Calculations on BaCe₂S₈Si₂ [Cc] with r²SCAN+rVV10 yield an electron DOS effective mass of 25 mₑ, an electron effective density of states (Nc) at 300 K of 3.2e+21 per cm³, an energy distance to the next-lowest conduction band with the same spin orientation of 0.00 eV, a separation between the spin-up and spin-down conduction band minima of 0.77 eV, a m*_DOS,h of 20 mₑ and a 300 K effective density of valence-band states N_V of 2.3e+21 per cm³.
Calculations on BiO₆PZn₂ [Pnma] with r2SCAN meta-GGA yield an electron DOS effective mass of 2.3 mₑ, an electron effective density of states (Nc) at 300 K of 8.8e+19 per cm³, an energy separation between the two lowest conduction bands of 0.00 eV, an effective hole mass of 1.4 mₑ, a m*_DOS,h of 2.1 mₑ and a 300 K effective density of valence-band states N_V of 7.4e+19 per cm³.
With r²SCAN+U, we obtain for Li₂Na₂NiO₆Te [C2] an electron DOS effective mass of 0.52 mₑ, an electron effective density of states (Nc) at 300 K of 9.5e+18 per cm³, an energy distance to the next-lowest conduction band with the same spin orientation of 0.87 eV, an effective hole mass of 15 mₑ, a m*_DOS,h of 9.2 mₑ and a 300 K effective density of valence-band states N_V of 7e+20 per cm³.
Calculations on Ac₃BiRb₄S₈ [R3̄m] with r²SCAN+rVV10 yield an electron DOS effective mass of 0.76 mₑ, an electron effective density of states (Nc) at 300 K of 1.7e+19 per cm³, an energy separation between the two lowest conduction bands of 0.00 eV, an effective hole mass of 2.1 mₑ, a m*_DOS,h of 7.6 mₑ and a 300 K effective density of valence-band states N_V of 5.2e+20 per cm³.